{"formula": "Cu₂ZnSnS₄", "sg": "#40", "xc": "PBEsol", "unit cell volume (Z = 4) [Å³]": 625.5}
{"formula": "Ag4CuS2", "sg": "R-3m", "xc": "r2SCAN", "unit cell volume (hexagonal axes) [Å³]": 383.4, "number of atoms in the cell": 21, "volume per atom [Å³]": 18.26}
{"formula": "Y₂ZrScP₂", "sg": "#71", "xc": "MACE-MPA-0 (machine-learned potential)", "unit cell volume [Å³]": 248.0, "number of formula units Z": 2}
{"formula": "Sc4PdNi3", "sg": "R-3m", "xc": "SG4", "unit cell volume (hexagonal axes) [Å³]": 382.2, "number of formula units Z": 3}
{"formula": "NiAs-type ScTe", "xc": "PBEsol", "unit cell volume [Å³]": 98.16, "number of formula units Z": 2, "volume per atom [Å³]": 24.54}
{"formula": "Y₂NiAl₄Si₂", "sg": "#139", "xc": "r2SCAN", "unit cell volume (18 atoms) [Å³]": 322.2}
{"formula": "Si₄GeC₃", "sg": "#215", "xc": "r2SCAN", "unit cell volume (8 atoms) [Å³]": 101.2}
{"formula": "Gd₂BeO₄", "sg": "#33", "xc": "r2SCAN", "unit cell volume [Å³]": 318.1, "number of formula units Z": 4}